According to DFT (PBEsol), trigonal Zn₇CdS₆Se₂ [P3m1] has a hole mass (harmonic mean over directions) of 0.376 m_e.

According to r2SCAN meta-GGA, tetragonal ZnNi₄Y₂Si₃ [P4̄m2] has a unscreened plasma energy of free electrons of 4.45 eV, a least unscreened plasma energy over polarisations of 3.68 eV, a lowest plasmon of 16.63 eV, a plasmonic quality −ε1/ε2 at 633 nm of 0.20, a sunlight absorbed by an opaque piece of 40 % and a daylight through a 10 nm film of 35 %.

At the r2SCAN meta-GGA level, tetragonal CoCeGe [P4/nmm] shows a log moment slope with log volume of 1.23 and a hydrostatic bulk modulus of 70.6 GPa.

At the r2SCAN meta-GGA level, RbPt(SO4)2 [P-1] (at 600 K) shows a frequency below which heat is carried (50%) of 48 cm-1 and a frequency below which heat is carried (90%) of 536 cm-1.

At the HSE06+D3 level, hexagonal LaFI₂ [P6₃/mmc] shows a lattice constant a of 4.285 Å, a lattice constant c of 16.07 Å, a density of 5.352 g/cm³ and a mean distance to the nearest neighbour of 2.897 Å.

According to r2SCAN meta-GGA, cubic GaCo₇ [Fm3̄m] has a magnetisation of 1.56 T and a spin polarisation at Fermi level of -69 %.

According to r2SCAN meta-GGA, monoclinic In₂GeS₄ [C2/m] has a nearest neighbours (In–S) of 2.56 Å and a nearest neighbours (Ge–S) of 2.70 Å.

According to r2SCAN meta-GGA, orthorhombic Ag₄TeS [Imma] has a density of 7.37 g/cm³. In the lab, Ag4TeS (cervelleite, P21/c) shows a density of 8.53 g/cm³ (X-ray density).

At the r²SCAN+rVV10 with HSE06 band edges level, the tetragonal ZrO₂(001)/cubic AgBr(100) heterointerface shows a valence offset (film less substrate) of -2.93 eV and a conduction offset (film less substrate) of 0.815 eV.

According to r²SCAN+rVV10, a 27R-silicon carbide(112̄0) slab [R3m] has a surface energy of 3.29 J/m2. As measured, SiC (phase not stated) has a mean surface energy of 2.8 J/m² (ceramic).

At the r²SCAN with spin–orbit coupling level, monoclinic CeCs₂I₄Cl₂ [C2/m] shows a valence spin splitting of 0.00 meV, a valence spin splitting coefficient α of 0.00 eV Å, a conduction spin splitting of 0.00 meV and a conduction spin splitting coefficient α of 0.00 eV Å.

According to r²SCAN+rVV10, rhombohedral FeY₇Cl₁₂ [R3̄] has a mean electron mass of 10.00 m_e.

According to r2SCAN meta-GGA, Ga7Pb2 [P-31m] has a calculated band gap of 0.00 eV.

At the rev-vdW-DF2 level, Sn2NbSe5S [Cm] shows an energy of formation of -0.51 eV/atom.

According to PET-OMat-S (machine-learned potential), Lu2PdAg [P4/mmm] (on the lattice of Y2PdAg) has a lowest optical phonon at the zone centre (negative if imaginary) of 59.26 cm⁻¹.

According to r2SCAN meta-GGA, monoclinic SrRh₂Se₄O₁₂ [P2/m] has an energy of formation of -1.17 eV/atom.

At the r2SCAN meta-GGA level, tetragonal GaCu₂Sc₂ [P4/mbm] (remark: metallic, and in good metals electrons carry most of the heat) shows a bulk over shear modulus of 2.25, a longitudinal sound speed of 5.24 km/s, a transverse sound speed of 2.77 km/s, a mean sound speed of 3.09 km/s, a Debye temperature of 360 K and a minimum lattice thermal conductivity of 0.92 W/(m K).

According to r²SCAN+rVV10, orthorhombic Hg₂MgSe₃ [Imm2] has a mean electron mass of 0.07 m_e.

At the HSE06 hybrid DFT level, a Si substitutional on Y in glassy Y₂O₃ (remark: this method missed its lab check; a learned potential made the glass) shows a standard deviation over sites of the vertical level above valence band (charge -1 to 0) of 0.23 eV.

At the HSE06 hybrid DFT level, tetragonal BiPd₆Ti [P4/mmm] shows a density of states within about 0.2 eV of the Fermi level of 0.332 states/eV per atom.

According to r2SCAN meta-GGA, tetragonal Sc₂La₂BaO₇ [P4₂/mnm] has an energy of formation of -3.69 eV/atom.

At the r2SCAN meta-GGA level, tetragonal Ag₂TeF₆ [P4₂/mnm] shows a hole mass (in the ab plane) of 1.6 m_e.

According to r²SCAN+rVV10, tetragonal Hg₂GeSe₄ [I4̄] has an elastic constant (C11) of 58.4 GPa, an elastic constant (C12) of 38.4 GPa, an elastic constant (C13) of 28.6 GPa, an elastic constant (C33) of 46.2 GPa, an elastic constant (C44) of 22.0 GPa and an elastic constant (C66) of 33.3 GPa.

According to r2SCAN meta-GGA, a triclinic AlGa₇O₁₂(110) slab [P1̄] (top layer Ga₃AlO₈, then 4 Ga, from the bulk band edges) has a surface electron affinity of 3.95 eV.

According to r2SCAN meta-GGA, cubic Hf₂C [Fd3̄m] (remark: metallic, and in good metals electrons carry most of the heat) has an electronic thermal conductivity by Wiedemann Franz at 300 K of 24 W/(m K), a bulk over shear modulus of 1.95, a longitudinal sound speed of 4.55 km/s, a transverse sound speed of 2.51 km/s, a mean sound speed of 2.80 km/s, a Debye temperature of 328 K and a minimum lattice thermal conductivity of 0.82 W/(m K).

At the r2SCAN meta-GGA level, cadmium metagermanate ilmenite shows a rms displacement along one axis at 0 K (Cd) of 0.037 Å, a rms displacement along one axis at 0 K (Ge) of 0.034 Å and a rms displacement along one axis at 0 K (O) of 0.053 Å.

According to r2SCAN meta-GGA, V3Co20B6 [Fm-3m] has a shear modulus of 116 GPa and a Young's modulus of 301 GPa.

According to r²SCAN+rVV10 with HSE06 band edges, the rhombohedral NaLuS₂(101̄4)/half-Heusler ThNiSn(110) heterointerface has a valence offset (film less substrate) of -2.29 eV and a conduction offset (film less substrate) of 0.72 eV.

According to r2SCAN meta-GGA, cubic CdMg₃S₄ [P4̄3m] (remark: signs depend on the cell's orientation) has an electrons' part of the Pockels coefficient (r41) of -0.85 pm/V.

At the r²SCAN+rVV10 level, GaAlTe2 [R3m] shows a volume of 30.8 Å³/atom.

At the r2SCAN meta-GGA level, tetragonal Sn₂HgCdS₄ [I4̄2m] shows a density of 4.746 g/cm³, a mean distance to the nearest neighbour of 2.627 Å, a lattice constant a of 6.096 Å, a lattice constant c of 12.78 Å and a mean distance from the Sn site to its 4 nearest neighbours of 2.793 Å.

According to r²SCAN+rVV10, tetragonal ThAc₄P₅ [I4/m] has an interband ε2 (3 eV) of 5.6 and an interband ε2 (5 eV) of 9.1.